Simulation summary

With DFT-r2SCAN, we obtain for tetragonal Ba4LaO5 [I4] a shear modulus of 38.5 GPa, a Young's modulus of 98.7 GPa, a Poisson ratio of 0.28, a density of 6.29 g/cm³, a hydrostatic bulk modulus of 75.0 GPa and a universal anisotropy index of 0.04.
Calculations on trigonal CN2Zr6 [P-31m] with DFT-r2SCAN yield a shear modulus of 78 GPa and a Young's modulus of 198 GPa.
Calculations on cotunnite-type PbBr2 [Pnma] with r²SCAN+rVV10 yield a shear modulus of 9.8 GPa, a Young's modulus of 26.3 GPa, a Poisson ratio of 0.34, a density of 6.73 g/cm³, a hydrostatic bulk modulus of 26.5 GPa and a universal anisotropy index of 2.7. Experiment gives it a density of 6.69 g/cm³ (orthorhombic, 298 K).
With r²SCAN+rVV10, we obtain for rhombohedral F6MgMn [R-3] a shear modulus of 41 GPa and a Young's modulus of 91 GPa.
Calculations on orthorhombic NbTa6Ti [Amm2] with DFT-r2SCAN yield a shear modulus of 54.8 GPa, a Young's modulus of 149 GPa, a Poisson ratio of 0.36, a density of 14.2 g/cm³, a hydrostatic bulk modulus of 178 GPa and a universal anisotropy index of 0.07.
With DFT-r2SCAN, we obtain for NbVCo [Amm2] a shear modulus of 72.3 GPa, a Young's modulus of 193 GPa, a Poisson ratio of 0.34, a density of 8.06 g/cm³, a hydrostatic bulk modulus of 195 GPa and a universal anisotropy index of 0.07.
With DFT-r2SCAN, we obtain for trigonal Cr8GaTa3 [P3m1] a shear modulus of 90.9 GPa, a Young's modulus of 242 GPa, a Poisson ratio of 0.33, a density of 10.6 g/cm³, a hydrostatic bulk modulus of 244 GPa and a universal anisotropy index of 0.11.
Calculations on ScIr2Ga2 [P4/mbm] with DFT-r2SCAN yield a shear modulus of 42.0 GPa, a Young's modulus of 117 GPa, a Poisson ratio of 0.40, a density of 12.3 g/cm³, a hydrostatic bulk modulus of 190 GPa and a universal anisotropy index of 13.
With DFT-r2SCAN, we obtain for ZnTa2O6 [C2/m] a shear modulus of 51.6 GPa, a Young's modulus of 137 GPa, a Poisson ratio of 0.32, a density of 7.90 g/cm³, a hydrostatic bulk modulus of 128 GPa and a universal anisotropy index of 1.2.
Calculations on tetragonal CuLa4Pd [P4/mcc] with DFT-r2SCAN yield a shear modulus of 10.2 GPa, a Young's modulus of 28.5 GPa, a Poisson ratio of 0.39, a density of 6.90 g/cm³, a hydrostatic bulk modulus of 42.5 GPa and a universal anisotropy index of 0.62.
With DFT-r2SCAN, we obtain for tetragonal C3CaMn4 [P4/mmm] a shear modulus of 64 GPa and a Young's modulus of 167 GPa.
Calculations on hexagonal Ni12P7Y2 [P-6] with r²SCAN+rVV10 yield a shear modulus of 82 GPa and a Young's modulus of 215 GPa.